First-principles data

formula; space group; method; result
RbCaUBr6; P-31c; r²SCAN+U; "electric field gradient Vzz at Rb -0.31 ×10²¹ V/m²; EFG asymmetry (Rb) 0.00; magnitude of CQ(Rb) 1.00 MHz; highest Rb NQR frequency 0.501 MHz; electric field gradient Vzz at Ca -0.02 ×10²¹ V/m²; EFG asymmetry (Ca) 0.00"
Sc6CN2; P-31m; r²SCAN; bulk modulus B0 97 GPa